Simulation summary

[HISS] AgHg2LuSe2S2 (Cm): electron effective mass = 0.14 m_e
[r2SCAN meta-GGA] TlScCr2O8 (P-3m1): electron effective mass = 2.00 m_e